{"formula": "Pr2Co12P7", "sg": "P-6", "xc": "r²SCAN", "(ρλ)_max (worst transport axis) [×10⁻¹⁶ Ω m²]": 51.9, "degree of spin polarization of the current [%]": 54}
{"formula": "Y2IrNi", "sg": "Fm-3m", "xc": "r²SCAN", "unit-cell parameter a [Å]": 6.794, "density [g/cm³]": 9.081, "⟨dNN⟩ [Å]": 2.942, "shortest interatomic distance [Å]": 2.942}